formula & space group & system & method & result \\
\hline
Pnma CaSc2O4(001) on R-3m YOF(0001) & - & - & r²SCAN+rVV10 & interface separation energy 1.05 J/m2; shortest interfacial contact distance 2.10 Å; interface dipole 0.17 eV \\
orthorhombic CrNiP & No. 62 & - & r²SCAN + spin-orbit coupling & Ni orbital magnetic moment (spin quantization axis along b) 0.003 μB; local orbital moment on Ni for spin quantisation along the a axis 0.002 μB \\
hexagonal Zr$_5$Pb$_3$Si & No. 193 & - & r2SCAN & calculated energy band gap 0.0 eV \\
BaCo4Sn6 & I-42m & - & r2SCAN & orbital-resolved DOS at E$_F$ for Ba 5d (eV⁻¹ per Ba atom) 0.22; orbital-resolved DOS at E$_F$ for Co 3d (eV⁻¹ per Co atom) 0.39; orbital-resolved DOS at E$_F$ for Sn 5s (eV⁻¹ per Sn atom) 0.032; orbital-resolved DOS at E$_F$ for Sn 5p (eV⁻¹ per Sn atom) 0.19 \\
Mg(O2)F2 & C2/m & - & r²SCAN+rVV10 & incompressibility 25 GPa \\
orthorhombic BaAu$_2$Ga & No. 59 & - & r2SCAN & real part of the dielectric constant at a wavelength of 633 nm -5.2; ε$_2$ at 633 nm 11 \\
monoclinic Tl$_2$AgBiF$_6$ & No. 12 & - & r²SCAN shifted to the HSE06 gap & principal refractive index at 589 nm (axis inclined 8° to c) 1.85; refractive index at 589 nm for light polarized along b 1.86; RI at 589 nm (almost normal to the bc plane) 1.87 \\
triclinic MnPd$_4$ & No. 2 & +1% [010] uniaxial strain, lateral dimensions fixed & PBEsol+DMFT & maximum long-time d-shell magnetic moment in the paramagnetic phase 4.155 μB; max. d-shell μ$_{inst}$ 4.226 μB \\